Calculations on BrNZn$_{2}$ in Pna2$_{1}$ with r²SCAN yield a volume of the conventional unit cell (Z = 4) of 288.6 Å³. With r²SCAN, we obtain for Cu$_{3}$Mg$_{2}$S$_{6}$Zn in P2/m a volume of the unit cell (12 atoms) of 192.7 Å³ and a volume per atom of 16.06 Å³. Calculations on Al$_{4}$Ti in I4/m with HISS+SOC yield a unit-cell volume (Z = 2) of 158.7 Å³. Calculations on Cu$_{2}$P$_{4}$Pb$_{3}$Zn$_{2}$ in P$\bar{3}$m1 with r²SCAN yield a volume of the conventional unit cell of 221.3 Å³ and a number of atoms in the cell of 11. Calculations on TlK2InCl4 in P2/m with LDA yield a conventional cell volume of 229.3 Å³ and a number of atoms in the cell of 8. With MACE-MPA-0 (machine-learned potential), we obtain for Pb$_{2}$Rh in I4/mcm a cell volume of 274.3 Å³, a number of atoms in the cell of 12 and a volume per atom of 22.86 Å³. With HSE06, we obtain for B$_{4}$Cr$_{2}$InMo in Pmmm a unit-cell volume of 78.84 Å³ and a number of formula units Z of 1. With r²SCAN, we obtain for G-phase Cr$_{6}$Ni$_{16}$Si$_{7}$ a unit-cell volume of 1342 Å³ and a number of atoms in the cell of 116. Calculations on MoP2 in C2/m with SevenNet-0 (machine-learned potential) yield a unit cell volume (12 atoms) of 176.2 Å³ and a volume per atom of 14.69 Å³. With r²SCAN, we obtain for Cu$_{5}$RbSe$_{3}$ in Pmma a unit cell volume of 357.3 Å³ and a number of formula units Z of 2. With SevenNet-l3i5 (machine-learned potential), we obtain for Pd$_{2}$PtV in P4/mmm a cell volume (4 atoms) of 59.91 Å³. With r²SCAN, we obtain for S$_{3}$Se$_{2}$Y$_{6}$ in C2/m a unit cell volume of 522.3 Å³ and a number of formula units Z of 2.